Calculated properties

- V₅Se₈ (C2/m): r2SCAN average Bader volume per V atom 10.4 Å³, average Bader volume per Se atom 26.4 Å³
- In₃Se (Imm2): r²SCAN+rVV10 average Bader volume per In atom 25.6 Å³, average Bader volume per Se atom 29.8 Å³
- Hf9V4S (P63/mmc): r2SCAN average Bader volume per Hf atom 20.0 Å³, average Bader volume per V atom 16.3 Å³, average Bader volume per S atom 20.9 Å³
- Ba2MgIn2As4 (C2/m): r²SCAN+rVV10 average Bader volume per Ba atom 27.9 Å³, average Bader volume per Mg atom 7.4 Å³, average Bader volume per In atom 21.4 Å³, average Bader volume per As atom 35.4 Å³